Computed values

Task: estimate the r2SCAN result for TiAgAu2 (P4/mmm).
Answer: CIELAB lightness L* 78, color coordinate a* 5, b* value 5 and chroma C* 7

Task: estimate the r2SCAN result for Mg2BiS (R-3m).
Answer: CIELAB lightness L* 73, color coordinate a* -4, b* value 7 and chroma C* 9

Q: What does r2SCAN give for MnCoIr2 (I-4m2)?
A: The CIELAB lightness L* is 83, the color coordinate a* is 1, the b* value is -2 and the chroma C* is 2.

Task: estimate the r2SCAN result for CaYAgSn (F-43m).
Answer: CIELAB lightness L* 73, color coordinate a* 4, b* value -8 and chroma C* 9

Task: estimate the r2SCAN result for CaMgAuIn (C2/m).
Answer: CIELAB lightness L* 81, color coordinate a* 0.00, b* value -3 and chroma C* 3

Q: What does r2SCAN give for CaMg3Pd4 (P4/mmm)?
A: The CIELAB lightness L* is 83, the color coordinate a* is -1, the b* value is 4 and the chroma C* is 4.

Q: What does r2SCAN give for YMgRh2Si2 (P-3m1)?
A: The CIELAB lightness L* is 75, the color coordinate a* is -7, the b* value is 7 and the chroma C* is 10.

Q: What does r2SCAN give for Zr3RuRh2Ga3 (P-62m)?
A: The CIELAB lightness L* is 76, the color coordinate a* is -3, the b* value is -3 and the chroma C* is 5.

Q: What does r2SCAN give for SrCu9Ge4 (I4/mcm)?
A: The CIELAB lightness L* is 84, the color coordinate a* is -3, the b* value is 8 and the chroma C* is 9.

Task: estimate the r2SCAN result for Hf5P6 (C2/m).
Answer: CIELAB lightness L* 67, color coordinate a* 3, b* value -2 and chroma C* 3

Task: estimate the r2SCAN result for ScRhGa4 (Cmcm).
Answer: CIELAB lightness L* 82, color coordinate a* 0.00, b* value 3 and chroma C* 3

Task: estimate the r2SCAN result for La3Pt4In4 (Immm).
Answer: CIELAB lightness L* 74, color coordinate a* 0.00, b* value -4 and chroma C* 4

Q: What does r2SCAN give for Pd7AgP2 (I4/mmm)?
A: The CIELAB lightness L* is 76, the color coordinate a* is 3, the b* value is 2 and the chroma C* is 4.

Task: estimate the r2SCAN result for CaAgSi2 (Pnma).
Answer: CIELAB lightness L* 70, color coordinate a* 2, b* value -1 and chroma C* 3

Q: What does r2SCAN give for CaMgNi2In4 (Amm2)?
A: The CIELAB lightness L* is 79, the color coordinate a* is -1, the b* value is -2 and the chroma C* is 2.

Q: What does r2SCAN give for Ag5(SeO4)F2 (Amm2)?
A: The CIELAB lightness L* is 29, the color coordinate a* is -1, the b* value is -13 and the chroma C* is 13.